Calculated properties

rhombohedral Bi2Sb2Te3 (R-3m, #166) by r2SCAN+rVV10, quasi-harmonic to first order, at constant pressure, with the electrons' part, if any => C_p(300 K) from r2SCAN 175.0 J/(mol K)
trigonal CuNi7Co4 (P-3m1, #164) by r2SCAN, quasi-harmonic to first order, at constant pressure, with the electrons' part, if any => C_p(300 K) from r2SCAN 290 J/(mol K)
boron subarsenide (B6As) by r2SCAN+rVV10, quasi-harmonic to first order, at constant pressure, with the electrons' part, if any => C_p(300 K) from r2SCAN 86.8 J/(mol K)
orthorhombic Pd3CaO6 (Cmmm, #65) by r2SCAN, quasi-harmonic to first order, at constant pressure, with the electrons' part, if any => C_p(300 K) from r2SCAN 188 J/(mol K)
hexagonal tricalcium silicate (Ca3SiO5) (P6_3mc, #186) by r2SCAN, quasi-harmonic to first order, at constant pressure, with the electrons' part, if any => C_p(300 K) from r2SCAN 170.1 J/(mol K) [experimental value: Ca3SiO5 (phase not stated): heat capacity 41.002 cal/(mol K) (298 K)]
monoclinic Ni3HfGe2 (C2/m, #12) by r2SCAN, quasi-harmonic to first order, at constant pressure, with the electrons' part, if any => C_p(300 K) from r2SCAN 144.0 J/(mol K)
orthorhombic Cu2SiSe2S (Cmc2_1, #36) by r2SCAN+rVV10, quasi-harmonic to first order, at constant pressure, with the electrons' part, if any => C_p(300 K) from r2SCAN 137.4 J/(mol K)
Zn2PN3 (Cmc21) by r2SCAN+rVV10, quasi-harmonic to first order, at constant pressure, with the electrons' part, if any => C_p(300 K) from r2SCAN 99.6 J/(mol K)
Sr2Hf7O16 (R-3) by r2SCAN, quasi-harmonic to first order, at constant pressure, with the electrons' part, if any => C_p(300 K) from r2SCAN 490 J/(mol K)
β-yttrium disilicate (Y2Si2O7) (C2/m, #12) by r2SCAN, quasi-harmonic to first order, at constant pressure, with the electrons' part, if any => C_p(300 K) from r2SCAN 188 J/(mol K)
monoclinic Ge3As2P (C2/m, #12) by r2SCAN+rVV10, quasi-harmonic to first order, at constant pressure, with the electrons' part, if any => C_p(300 K) from r2SCAN 136.8 J/(mol K)
hexagonal Cu3Mg (P6_3/mmc, #194) by r2SCAN, quasi-harmonic to first order, at constant pressure, with the electrons' part, if any => C_p(300 K) from r2SCAN 97.2 J/(mol K)
MgZn3O4 (Cm) by r2SCAN, quasi-harmonic to first order, at constant pressure, with the electrons' part, if any => C_p(300 K) from r2SCAN 156.8 J/(mol K)
chromium aluminum carbide MAX phase (Cr2AlC) by r2SCAN, quasi-harmonic to first order, at constant pressure, with the electrons' part, if any => C_p(300 K) from r2SCAN 80.0 J/(mol K) [experimental value: heat capacity 84 J/(mol K) (ceramic, 298 K)]
cubic Mg23Sr6 (Fm-3m, #225) by r2SCAN, quasi-harmonic to first order, at constant pressure, with the electrons' part, if any => C_p(300 K) from r2SCAN 716 J/(mol K)
trigonal GaSiO3 (P-31m, #162) by r2SCAN, quasi-harmonic to first order, at constant pressure, with the electrons' part, if any => C_p(300 K) from r2SCAN 80.5 J/(mol K)
YReCo (Imma) by r2SCAN, quasi-harmonic to first order, at constant pressure, with the electrons' part, if any => C_p(300 K) from r2SCAN 73.8 J/(mol K)
Al4SiC4 (P63mc) by r2SCAN, quasi-harmonic to first order, at constant pressure, with the electrons' part, if any => C_p(300 K) from r2SCAN 144.9 J/(mol K)
Ni2TeS3 (R-3m) by r2SCAN+rVV10, quasi-harmonic to first order, at constant pressure, with the electrons' part, if any => C_p(300 K) from r2SCAN 136.2 J/(mol K)
tetragonal TaRhO4 (I4_1md, #109) by r2SCAN, quasi-harmonic to first order, at constant pressure, with the electrons' part, if any => C_p(300 K) from r2SCAN 110.4 J/(mol K)
hexagonal AlBS3 (P6_3, #173) by r2SCAN, quasi-harmonic to first order, at constant pressure, with the electrons' part, if any => C_p(300 K) from r2SCAN 96.0 J/(mol K)
FeB-type manganese monoboride (MnB) by r2SCAN, quasi-harmonic to first order, at constant pressure, with the electrons' part, if any => C_p(300 K) from r2SCAN 35.6 J/(mol K) [experimental value: heat capacity 35.8 J/(mol K) (orthorhombic, 298.15 K)]
monoclinic Mo2Zr2C3 (C2/m, #12) by r2SCAN, quasi-harmonic to first order, at constant pressure, with the electrons' part, if any => C_p(300 K) from r2SCAN 135.8 J/(mol K)
triclinic V4SrO10 (P-1, #2) by r2SCAN, quasi-harmonic to first order, at constant pressure, with the electrons' part, if any => C_p(300 K) from r2SCAN 278 J/(mol K)